rigid-ion Morse (force field) run on monoclinic MgZnSiGeO6 (Cm, no. 8) finished: volume of the unit cell (20 atoms) = 180.2 Å³
MACE-MPA-0+D3(BJ) (machine-learned potential) run on rhombohedral SrS2O6 (R3, no. 146) finished: cell volume (hexagonal axes) = 503.7 Å³, number of atoms in the cell = 27
PBEsol run on triclinic La3NdTe4Cl4 (P-1, no. 2) finished: volume of the conventional unit cell (Z = 2) = 650.0 Å³
r2SCAN run on cubic Co4AgSb12 (Im-3, no. 204) finished: cell volume V = 752.8 Å³, number of formula units Z = 2
r2SCAN+D4 run on rhombohedral HfSe2 (R-3m, no. 166) finished: cell volume (hexagonal axes, 9 atoms) = 237.2 Å³, volume per atom = 26.36 Å³
LDA run on Ta4CN3 (Cmmm) finished: conventional cell volume (16 atoms) = 167.8 Å³
r2SCAN run on tetragonal SrAu4In6 (I-42m, no. 121) finished: cell volume (Z = 2) = 557.0 Å³
PBE+U run on trigonal Sr5VCr4O14 (P-3m1, no. 164) finished: unit cell volume (24 atoms) = 325.7 Å³, volume per atom = 13.57 Å³
PBE run on W3FeCo2C (Fd-3m) finished: volume of the unit cell (112 atoms) = 1363 Å³
r2SCAN run on rhombohedral Li7NbO6 (R3, no. 146) finished: unit cell volume (hexagonal axes) = 383.9 Å³, number of formula units Z = 3, volume per atom = 9.140 Å³
HSE06 run on monoclinic VTaGe4 (C2/m, no. 12) finished: volume of the unit cell (12 atoms) = 182.2 Å³, volume per atom = 15.18 Å³
r2SCAN run on Ga3F8 (C2/c) finished: volume of the conventional unit cell (Z = 8) = 1057 Å³, volume per atom = 12.01 Å³